DFT results

When a (110) slab of monoclinic ordered Sc0.4In0.4Ga0.2N in No. 12 (12.1 Å thick layer) is calculated with r²SCAN, the surface formation energy is 2.11 J m⁻².
When orthorhombic MgFeGeO4 in No. 74 (for T = 600 K) is calculated with r2SCAN+U, the median free path ℓ of the phonons that carry heat is 35 nm, the median group velocity of heat-carrying phonons is 4.0 km s⁻¹ and the median phonon scattering time for heat-carrying modes is 7.2 ps.